When NbMoN (P4/nmm) ((001) plane strained biaxially by -2%) is calculated with DFT-PBEsol, the wavenumber of the lowest-lying optical phonon at the Brillouin zone centre (negative if imaginary) is 146.8 cm^-1. When SmRuGe (P4/nmm) is calculated with DFT-PBEsol, the ΔE_f is -0.61 eV/atom.